Simulation summary

tetragonal AlPd4V (space group #123) by r2SCAN + SOC → m_orb(V) for M ∥ c -0.007 μB
rhombohedral Rh2Ni7Y3 (space group #166) by r2SCAN + SOC → m_orb(Rh) for M ∥ c 0.055 μB
orthorhombic Ni6Co2Cr (space group #69) by r2SCAN + SOC → m_orb(Cr) for M ∥ c -0.004 μB, m_orb(Co) for M ∥ c 0.077 μB, Co orbital moment for magnetization along the b axis 0.069 μB
Zr2VZn (space group P4/mmm) by r2SCAN + SOC → m_orb(V) for M ∥ c -0.044 μB, m_orb(V) for M ∥ a -0.039 μB